LuAg₂ (space group I4/mmm) by PBE → unit cell volume (6 atoms) 124.2 Å³
TlGaSe2 (space group I4/mcm) by HSE06 → volume of the unit cell 430.1 Å³, number of atoms in the cell 16
Ba₂In₂O₅ (barium indate) (space group C2/m) by MACE-MPA-0+D3(BJ) (machine-learned potential) → volume of the conventional unit cell (18 atoms) 318.2 Å³
Ba₃CaSe₄ (space group Cmmm) by PBEsol → volume of the unit cell 523.6 Å³, number of formula units Z 2, volume per atom 32.73 Å³
LiBaPdSi₂ (space group P4/nmm) by r2SCAN+rVV10 → unit cell volume 205.4 Å³, number of formula units Z 2
AlOCl (aluminum oxychloride) (space group Pmmn) by LDA → conventional cell volume 85.03 Å³, number of atoms in the cell 6, volume per atom 14.17 Å³
laffittite (AgHgAsS₃) by r2SCAN+rVV10 → volume of the conventional unit cell (Z = 4) 526.8 Å³
Li5CuF8 (space group R-3m) by r2SCAN → volume of the unit cell (hexagonal axes, 42 atoms) 407.8 Å³
Mo₄S₇Se (space group Cm) by HSE06+D3(BJ) → unit cell volume 405.9 Å³, number of formula units Z 2
HfPt₂Au (space group I4/mmm) by HSE06 → unit-cell volume (Z = 2) 133.0 Å³
Lu₂PdZnO₆ (space group R3̄) by HSE06 → unit cell volume (hexagonal axes, 30 atoms) 352.1 Å³
La₃Pt₂Ga₄ (space group C2/m) by r2SCAN → unit cell volume (18 atoms) 414.0 Å³, volume per atom 23.00 Å³
RhCo (space group P3̄m1) by SevenNet-0 (machine-learned potential) → unit-cell volume (Z = 3) 75.78 Å³, volume per atom 12.63 Å³
chalcanthite (CuSO₄·5H₂O) by r2SCAN → volume of the unit cell (Z = 2) 356.6 Å³
La₂Bi₄O₈Te (space group P4/mmm) by r2SCAN+rVV10 → volume of the unit cell (Z = 1) 304.6 Å³, volume per atom 20.31 Å³
C₂₈H₂₂Cl₄O₄ (space group P1̄) by r2SCAN+rVV10 → unit cell volume 565.5 Å³, number of formula units Z 1
LaCuAs (space group P6₃/mmc) by PBEsol → volume of the unit cell (Z = 2) 124.4 Å³, volume per atom 20.73 Å³
NpCoBeP₂ (space group I4̄m2) by r2SCAN → unit-cell volume (Z = 2) 142.0 Å³
WMo₃SSe₇ (space group Pm) by GFN1-xTB (tight binding) (remark: doubtful: it relaxed to a cell whose proportions differ from the given one's by over 8%) → volume of the unit cell 233.1 Å³, number of formula units Z 1
YLuSc₂In₂O (space group Cmcm) by PBEsol (remark: doubtful: it relaxed to a cell whose proportions differ from the given one's by over 8%) → unit-cell volume 597.0 Å³, number of atoms in the cell 28
NaCo3CrS5 (space group R-3m) by r2SCAN → conventional cell volume (hexagonal axes) 1081 Å³, number of formula units Z 6, volume per atom 18.01 Å³
NaLi2Mg2F7 (space group I4/mmm) by r2SCAN → volume of the unit cell (24 atoms) 252.7 Å³
Lu₂MnIn₈ (space group P4/mmm) by PBE → cell volume (11 atoms) 263.2 Å³
HfZr2CN2 (space group Imm2) by PET-OMat-S (machine-learned potential) → volume of the conventional unit cell (Z = 2) 147.5 Å³
Nb₄Ru₄C₃N (space group I4mm) by r2SCAN → unit cell volume (Z = 2) 292.4 Å³
Hf₄GaPC₂ (space group P6̄m2) by r2SCAN → volume of the conventional unit cell 125.6 Å³, number of formula units Z 1, volume per atom 15.71 Å³
BaSrZr₂O₆ (space group I4̄2m) by SevenNet-l3i5 (machine-learned potential) → unit cell volume 297.6 Å³, number of formula units Z 2
Be₂Si₂NAs₃ (space group C2) by MS-PBEl → conventional cell volume (Z = 2) 252.4 Å³
Cu₃NbS₃Se (space group R3m) by PET-OMat-S (machine-learned potential) → unit cell volume (hexagonal axes, 24 atoms) 515.0 Å³
half-Heusler MgPtSb by PET-OMat-S (machine-learned potential) → unit cell volume (Z = 4) 257.0 Å³
ThPt₂ (space group I4/mmm) by r2SCAN → unit cell volume (Z = 4) 252.7 Å³, volume per atom 21.06 Å³
Sr₂Ni₂GeN (space group Immm) by r2SCAN → unit cell volume (12 atoms) 229.7 Å³